Compound, Space group, System, Method, Phonon frequency ω of the strongest Raman-active mode with 600 < ω < 1400 cm⁻¹ [cm⁻¹], dS/dΩ of the strongest Raman line within 600–1400 cm⁻¹ [10⁻⁹ per cm and steradian], Total Raman scattering efficiency in the 600–1400 cm⁻¹ range (excluding LO modes) [10⁻⁹ per cm and steradian], Raman area ratio A_peak/A_total (strongest peak within 600–1400 cm⁻¹ over full spectrum) [%], Highest Γ-point phonon frequency without LO–TO splitting [cm⁻¹]
monoclinic TiMgDy2O6, #14, window: 600 1400, PBEsol, 690, 165.5, 166.9, 24, 690